crystal & space group & system & functional & remark & result \\
\hline
Ga4SbAs3 & P-43m & C on As's site & DFT-HSE06 & - & acceptor ionization energy (0/1−) 0.03 eV; (0/1−) charge transition level below the CBM 0.81 eV \\
orthorhombic MgSiAsP & I2$_{1}$2$_{1}$2$_{1}$ & $\mathrm{O_{As}}$ & r²SCAN with HSE06 band edges & - & (1+/0) charge transition level above the VBM 0.99 eV; donor ionization energy (1+/0) 0.90 eV; acceptor ionization energy (0/1−) 1.30 eV; (0/1−) charge transition level below the CBM 0.59 eV \\
tetragonal AgMg$_{2}$AlSe$_{4}$ & I$\bar{4}$2m & $\mathrm{Li_{Mg}}$ & DFT-HSE06 & further charges may be stable & acceptor ionization energy (0/1−) 0.43 eV; (0/1−) charge transition level below the CBM 2.47 eV \\
orthorhombic Ba$_{3}$SnTeS$_{4}$ & Cmcm & $\mathrm{Sb_{Sn}}$ & DFT-HSE06 & further charges may be stable & (1+/1−) charge transition level above the VBM 1.65 eV; (1+/1−) charge transition level below the CBM 1.11 eV \\
CaB2C2 & I4/mcm & Gd on Ca's site & DFT-HSE06 & 4f levels left out & (1+/0) charge transition level above the VBM 0.97 eV; donor ionization energy (1+/0) 0.03 eV \\
trigonal InSiTe$_{3}$ & P$\bar{3}$1m & $\mathrm{Sb_{Te}}$ & DFT-HSE06 & further charges may be stable & (1+/1−) charge transition level above the VBM 0.32 eV; (1+/1−) charge transition level below the CBM 0.64 eV \\
tetragonal Cu$_{2}$MgGeTe$_{4}$ & I$\bar{4}$2m & $\mathrm{Mg_{Ge}}$ & r²SCAN+rVV10 with HSE06 band edges & further charges may be stable & acceptor ionization energy (0/1−) 0.05 eV; (0/1−) charge transition level below the CBM 0.82 eV; (1−/2−) charge transition level above the VBM 0.33 eV; (1−/2−) charge transition level below the CBM 0.55 eV \\
monoclinic InGaZnO$_{4}$ & P2/m & $\mathrm{Ga_{Zn}}$–$\mathrm{v_{O}}$, ordered arrangement of the alloy atoms & DFT-HSE06 & - & (3+/1+) charge transition level above the VBM 2.19 eV; (3+/1+) charge transition level below the CBM 0.80 eV \\
zinc-blende AlAs & F$\bar{4}$3m & $\mathrm{C_{As}}$ & r²SCAN with HSE06 band edges & - & acceptor ionization energy (0/1−) 0.10 eV; (0/1−) charge transition level below the CBM 2.00 eV \\
baddeleyite-type HfO$_{2}$ & - & $\mathrm{Sc_{Hf}}$–$\mathrm{Sr_{Hf}}$ & DFT-r2SCAN & the host may rearrange around Sc_Hf–Sr_Hf(0); the host may rearrange around Sc_Hf–Sr_Hf(-1) & acceptor ionization energy (0/1−) 0.25 eV \\
monoclinic SnPO$_{3}$F & P2$_{1}$/c & $\mathrm{Sn_{i}}$ & DFT-HSE06 & - & (1−/2−) charge transition level above the VBM 3.56 eV; (1−/2−) charge transition level below the CBM 0.89 eV \\
GaAlO3 & Pna21 & Cr on Ga's site, site 4a at 0.18 0.15 0 & r²SCAN with HSE06 band edges & - & (3+/2+) charge transition level above the VBM 0.57 eV; (3+/2+) charge transition level below the CBM 4.72 eV; (2+/1+) charge transition level above the VBM 1.15 eV; (2+/1+) charge transition level below the CBM 4.13 eV; (1+/0) charge transition level above the VBM 2.60 eV; donor ionization energy (1+/0) 2.69 eV \\
GeAs2O4 & P21/c & interstitial H & DFT-HSE06 & further charges may be stable & (1+/1−) charge transition level above the VBM 2.01 eV; (1+/1−) charge transition level below the CBM 1.97 eV \\
tetragonal KH$_{4}$F$_{5}$ & I4$_{1}$/a & $\mathrm{v_{F}}$, crystallographic site 4b, atomic coordinates (0, 0.25, 0.62) & DD-RSH-CAM & - & (1+/1−) charge transition level above the VBM 11.35 eV; (1+/1−) charge transition level below the CBM 4.18 eV \\
tetragonal Sr$_{4}$Se$_{3}$S & P4/mmm & $\mathrm{N_{S}}$ & r²SCAN+rVV10 with HSE06 band edges & - & acceptor ionization energy (0/1−) 1.50 eV; (0/1−) charge transition level below the CBM 1.60 eV \\
tetragonal Sr$_{2}$CaBN$_{3}$ & P4/mmm & $\mathrm{Nd_{Ca}}$ & DFT-HSE06 & 4f levels left out & (1+/0) charge transition level above the VBM 1.70 eV; donor ionization energy (1+/0) 0.00 eV \\
Cu2CdSnTe3S & Cm & Cd vacancy & r²SCAN+rVV10 with HSE06 band edges & - & acceptor ionization energy (0/1−) 0.03 eV; (0/1−) charge transition level below the CBM 0.69 eV; (1−/2−) charge transition level above the VBM 0.13 eV; (1−/2−) charge transition level below the CBM 0.60 eV \\
wolframite-type InNbO$_{4}$ & - & $\mathrm{v_{Nb}}$ & DFT-HSE06 & further charges may be stable & acceptor ionization energy (0/1−) 2.15 eV; (0/1−) charge transition level below the CBM 2.73 eV; (1−/4−) charge transition level above the VBM 2.73 eV; (1−/4−) charge transition level below the CBM 2.14 eV \\
orthorhombic Cu$_{2}$CdSnSe$_{2}$S$_{2}$ & Fmm2 & $\mathrm{Mg_{Cu}}$ & r²SCAN with HSE06 band edges & - & (1+/0) charge transition level above the VBM 0.85 eV; donor ionization energy (1+/0) 0.01 eV \\
YAM (Y$_{4}$Al$_{2}$O$_{9}$) & - & $\mathrm{Al_{Y}}$, reduced coordinates (0.02, 0.1, 0.31), position 4e & DFT-HSE06 & - & (0/2−) charge transition level above the VBM 5.71 eV; (0/2−) charge transition level below the CBM 0.33 eV \\
TiO$_{2}$ glass & - & electrons trapped by the film itself, site average & DFT-HSE06 & this method failed its lab check; a learned potential made the glass; often metastable & (1−/2−) charge transition level above the VBM 4.24 eV; (1−/2−) charge transition level below the CBM 0.00 eV \\
orthorhombic Sr$_{2}$SnO$_{4}$ & Cmce & $\mathrm{Cr_{Sn}}$ & DFT-HSE06 & - & (2+/1+) charge transition level above the VBM 0.21 eV; (2+/1+) charge transition level below the CBM 4.40 eV; (1+/0) charge transition level above the VBM 1.09 eV; donor ionization energy (1+/0) 3.51 eV; acceptor ionization energy (0/1−) 2.06 eV; (0/1−) charge transition level below the CBM 2.55 eV \\
monoclinic Sr$_{3}$ScP$_{3}$ & P2$_{1}$/c & $\mathrm{v_{Sc}}$ & r²SCAN+rVV10 with HSE06 band edges & - & (3+/1+) charge transition level above the VBM 0.92 eV; (3+/1+) charge transition level below the CBM 1.43 eV \\
monoclinic Sr$_{4}$BiI$_{5}$ & C2/m & $\mathrm{v_{I}}$, atomic position 4i: 0.33, 0, 0.65 & DFT-HSE06 & - & (1+/0) charge transition level above the VBM 1.20 eV; donor ionization energy (1+/0) 0.78 eV \\